Computed values

Compound, Symmetry, Case, Theory, Remark, Result
TlV(SO4)2, P-3, -, r2SCAN+U, -, in-plane (ab) electron effective mass 6.5 m_e
In5N3As2, R-3m, -, PBEsol, without LO-TO splitting, top zone-centre optical mode 404 1/cm
Mg4Ga15Al, P4/mmm, -, r2SCAN, -, Vzz(Al) -0.04 ×10²¹ V/m²; aluminum electric field gradient (EFG) asymmetry parameter 0.00; Al quadrupolar coupling magnitude 0.145 MHz; highest NQR transition frequency for Al 0.043 MHz
InAl3BAs5, Cm, -, PBEsol, -, enthalpy of formation -0.20 eV atom⁻¹
TiCu5, Cmmm, -, r2SCAN+rVV10, -, enthalpy of formation 0.01 eV atom⁻¹
CoAuO2(11-20) slab, P63/mmc, ISPIN = 1, r2SCAN+U, -, surface energy per unit area 1.69 J/m2
Ca3NpHf2N6, C2/m, -, r2SCAN, -, "free-carrier plasma frequency 0.97 eV; root mean square (RMS) electron velocity on the Fermi surface 2.33 ×10⁵ m/s; ρλ 136 ×10⁻¹⁶ Ω m²; ħω_p,min 0.87 eV; ħω_p (max) 1.09 eV; resistivity–mean free path product along the best axis 89.3 ×10⁻¹⁶ Ω m²"
Nb4Co3Ir, I4/mmm, -1.5% axial strain in the [110] direction, r2SCAN, -, lowest zone-centre optic mode frequency (negative when imaginary) 51.95 1/cm